DFT results

Fe2CuAl3 (P4/mmm), (110) surface, 6.1 Å film / PBEsol+DMFT / electronic heat capacity coefficient: 72.36 mJ/(mol K²)
AgPt2CoAl4 (Cmmm) / PBEsol+DMFT / electronic heat capacity coefficient: 9.448 mJ/(mol K²)
CaYCo2Al (Imm2) / PBEsol+DMFT / electronic heat capacity coefficient: 13.785 mJ/(mol K²)
Ge2Ti (P6222) / PBEsol+DMFT / electronic heat capacity coefficient: 3.645 mJ/(mol K²)
IrMo2Pt5 (Amm2) / PBEsol+DMFT / electronic heat capacity coefficient: 16.120 mJ/(mol K²)
Y5Ti3N8 (R-3m) / PBEsol+DMFT / electronic heat capacity coefficient: 13.60 mJ/(mol K²)
BFe3 (I-42m), (001) biaxial strain, ε = +1.5% / PBEsol+DMFT / electronic heat capacity coefficient: 48.40 mJ/(mol K²)
Co8NiPd2 (C2/m) / PBEsol+DMFT / electronic heat capacity coefficient: 307.7 mJ/(mol K²)
InRh3 (I4/mmm), lattice fixed to that of Pd3In / PBEsol+DMFT / electronic heat capacity coefficient: 12.228 mJ/(mol K²)
CoCu6Ni4Ru (Cm) / PBEsol+DMFT / electronic heat capacity coefficient: 70.15 mJ/(mol K²)
InO2Ti4Zn (P-6m2), (10-10) biaxial strain, ε = +2.4% / PBEsol+DMFT / electronic heat capacity coefficient: 22.200 mJ/(mol K²)
Nb / PBEsol+DMFT / electronic heat capacity coefficient: 3.918 mJ/(mol K²); vs experiment: Sommerfeld coefficient = 7.8 mJ/(mol K²) (normal state, critically selected value, low-temperature calorimetry)
Pd5SnAs2 (Immm), on the lattice of Ni5SnAs2 / PBEsol+DMFT / electronic heat capacity coefficient: 5.968 mJ/(mol K²)
Al3Co4Nb (I4/mmm), (001) biaxial strain, ε = -1% / PBEsol+DMFT / electronic heat capacity coefficient: 35.136 mJ/(mol K²)
LiPd2Sb (Fm-3m) / PBEsol+DMFT / electronic heat capacity coefficient: 3.428 mJ/(mol K²)
AlNi5 (Cmmm) / PBEsol+DMFT / electronic heat capacity coefficient: 43.452 mJ/(mol K²)
AlMgRh2 (P4/mmm) / PBEsol+DMFT / electronic heat capacity coefficient: 3.032 mJ/(mol K²)
1T-NbS2 / PBEsol+DMFT / electronic heat capacity coefficient: 5.337 mJ/(mol K²); vs experiment: NbS2 (phase not stated): Sommerfeld coefficient = 10.71 mJ/(mol K²)
Ba2TiNbO6 (Fm-3m), at 2 GPa / PBEsol+DMFT / electronic heat capacity coefficient: 8.68 mJ/(mol K²)
Ti2CrCoPt2Al2 (Pmmm), +1.5% uniaxial strain along [100], other dimensions held / PBEsol+DMFT / electronic heat capacity coefficient: 15.112 mJ/(mol K²)
HfNbPdTi (Cmm2) / PBEsol+DMFT / electronic heat capacity coefficient: 9.696 mJ/(mol K²)
GdCo2Ge2 (I4/mmm) / PBEsol+DMFT (remark: not the ground state) / electronic heat capacity coefficient: 9.520 mJ/(mol K²)
Ba2CuO3 (Immm), (001) biaxial strain, ε = +2.4% / PBEsol+DMFT / electronic heat capacity coefficient: 1.914 mJ/(mol K²)
Co3Mo4Ni3 (P3m1) / PBEsol+DMFT / electronic heat capacity coefficient: 90.87 mJ/(mol K²)